Calculated properties

formula  symmetry  theory  result
BeHCl  Cmc2_1  r²SCAN+rVV10  absolute value of the nuclear quadrupole coupling constant of hydrogen 0.102 MHz; highest-frequency H NQR line 0.084 MHz; Vzz(Cl) -10.5 ×10²¹ V/m²; EFG asymmetry (Cl) 0.82; absolute value of the nuclear quadrupole coupling constant of chlorine 20.7 MHz; highest-frequency Cl NQR line 11.4 MHz
Ba2GaTiSe5  Cmc2_1  r²SCAN+rVV10  absolute value of the nuclear quadrupole coupling constant of titanium 35.3 MHz; highest-frequency Ti NQR line 7.55 MHz
Hf3Mn2Cu  P4/mmm  r2SCAN  absolute value of the nuclear quadrupole coupling constant of copper 6.59 MHz; highest-frequency Cu NQR line 3.30 MHz
HfGa4Al  P21/m  r2SCAN  absolute value of the nuclear quadrupole coupling constant of aluminum 9.97 MHz; highest-frequency Al NQR line 2.65 MHz
LaNiCuGa2  P4/nmm  r2SCAN  absolute value of the nuclear quadrupole coupling constant of nickel 3.62 MHz; highest-frequency Ni NQR line 1.81 MHz; Vzz(Cu) 1.64 ×10²¹ V/m²; EFG asymmetry (Cu) 0.00; absolute value of the nuclear quadrupole coupling constant of copper 8.72 MHz; highest-frequency Cu NQR line 4.36 MHz
Fr2TlMo3F12  R-3m  r²SCAN+U  absolute value of the nuclear quadrupole coupling constant of molybdenum 5.87 MHz; highest-frequency Mo NQR line 1.75 MHz
Sr2CaGe2  P4/mbm  r2SCAN  absolute value of the nuclear quadrupole coupling constant of calcium 3.05 MHz; highest-frequency Ca NQR line 0.654 MHz; Vzz(Ge) -5.69 ×10²¹ V/m²; EFG asymmetry (Ge) 0.96; absolute value of the nuclear quadrupole coupling constant of germanium 27.0 MHz; highest-frequency Ge NQR line 4.14 MHz
Ba3SrRu2O9  C2/c  r2SCAN  absolute value of the nuclear quadrupole coupling constant of ruthenium 22.4 MHz; highest-frequency Ru NQR line 6.35 MHz
MgMnVO4  C222_1  r²SCAN+U  absolute value of the nuclear quadrupole coupling constant of vanadium 6.33 MHz; highest-frequency V NQR line 1.34 MHz
Cu4Au4In  I4/m  r2SCAN  absolute value of the nuclear quadrupole coupling constant of indium 63.4 MHz; highest-frequency In NQR line 10.6 MHz
Sc5Mg2Co2Pd  P4/mbm  r2SCAN  absolute value of the nuclear quadrupole coupling constant of cobalt 56.1 MHz; highest-frequency Co NQR line 11.4 MHz; Vzz(Pd) -3.06 ×10²¹ V/m²; EFG asymmetry (Pd) 0.00; absolute value of the nuclear quadrupole coupling constant of palladium 48.8 MHz; highest-frequency Pd NQR line 14.6 MHz
Hf3FeAl3Ge2  P-62m  r2SCAN  absolute value of the nuclear quadrupole coupling constant of germanium 21.4 MHz; highest-frequency Ge NQR line 3.57 MHz
MgNiGe2  P4/nmm  r2SCAN  absolute value of the nuclear quadrupole coupling constant of nickel 15.1 MHz; highest-frequency Ni NQR line 7.54 MHz
Sc6Hf2Zr  P-6m2  r2SCAN  absolute value of the nuclear quadrupole coupling constant of zirconium 28.9 MHz; highest-frequency Zr NQR line 8.67 MHz
Na2LiTlBr4  Cmcm  r²SCAN+rVV10  absolute value of the nuclear quadrupole coupling constant of lithium 0.0069 MHz; highest-frequency Li NQR line 0.0035 MHz; Vzz(Tl) 2.72 ×10²¹ V/m²; EFG asymmetry (Tl) 0.74
Rb3MgPa3S8  R-3m  r²SCAN+rVV10  absolute value of the nuclear quadrupole coupling constant of magnesium 0.636 MHz; highest-frequency Mg NQR line 0.191 MHz